Computed values

Sc4Te2Se in R-3m / r2SCAN (remark: the magnetic order is undecided) / magnetic moment per formula unit: 1.21 μB
cubic IrInSn in F-43m, cubic / r²SCAN+rVV10 / magnetic moment per formula unit: 0.00 μB
tetragonal V5CrFe4 in P4/mmm, tetragonal / r2SCAN (remark: doubtful) / magnetic moment per formula unit: 2.73 μB
tetragonal Mn5Si2Al in I4/mmm, tetragonal / HSE03 (remark: doubtful: it relaxed to a cell whose proportions differ from the given one's by over 8%; another spin order may be lower) / magnetic moment per formula unit: 19.42 μB
trigonal RePt2SSe5 in P3m1, trigonal / LDA (remark: another spin order may be lower) / magnetic moment per formula unit: 1.03 μB
tetragonal MgAu3 in I4/mmm, tetragonal / r2SCAN / magnetic moment per formula unit: 0.00 μB
cubic Ba2NiMnO6 in Fm-3m, cubic / r²SCAN+U / magnetic moment per formula unit: 7.0 μB
cubic BaSrScFeO6 in F-43m, cubic / r²SCAN+rVV10 (remark: not the ground state) / magnetic moment per formula unit: 3.0 μB
rhombohedral CdMnTi2O6 in R3, rhombohedral / PBE+rVV10L+U (remark: another spin order may be lower) / magnetic moment per formula unit: 5.0 μB
rhombohedral NaSc2FeO6 in R-3, rhombohedral / PBE0 (remark: another spin order may be lower) / magnetic moment per formula unit: 3.0 μB
Lu2Ge2O7 in C2/m / PBE / magnetic moment per formula unit: 0.00 μB
RbFe2Cl6 in Fm-3m / r²SCAN+U+rVV10 / magnetic moment per formula unit: 1.00 μB
monoclinic VMn5C3 in P2/m, monoclinic / r2SCAN (remark: the magnetic order is undecided) / magnetic moment per formula unit: 13.17 μB
trigonal Lu2O2S (lutetium oxysulfide) in P-3m1, trigonal / r2SCAN / magnetic moment per formula unit: 0.00 μB
monoclinic HfZr2 in Cm, monoclinic / r2SCAN / magnetic moment per formula unit: 0.00 μB
orthorhombic Na2MgBr2Cl2 in Cmmm, orthorhombic / r²SCAN+rVV10 / magnetic moment per formula unit: 0.00 μB
hexagonal FeIn3O6 in P-6m2, hexagonal / r²SCAN+U / magnetic moment per formula unit: 0.00 μB
trigonal CoNi3Ge2 in P-3m1, trigonal / r2SCAN / magnetic moment per formula unit: 0.00 μB
tetragonal ZnTa2O6 (zinc tantalate) in P4_2/mnm, tetragonal / r2SCAN / magnetic moment per formula unit: 0.00 μB
NaTlRhMo2O3(PO4)3 in Pmmn / r²SCAN+U / magnetic moment per formula unit: 0.00 μB
tetragonal MoCo2Pt in I-4m2, tetragonal / r2SCAN / magnetic moment per formula unit: 2.77 μB
orthorhombic TiSn3O8 in Immm, orthorhombic / r2SCAN / magnetic moment per formula unit: 0.00 μB
orthorhombic Mn2Al3Ga3 in Cmm2, orthorhombic / PBEsol (remark: another spin order may be lower) / magnetic moment per formula unit: 3.54 μB
rhombohedral Fe2Ni2Tl in R-3m, rhombohedral / HSE06 (remark: another spin order may be lower) / magnetic moment per formula unit: 7.63 μB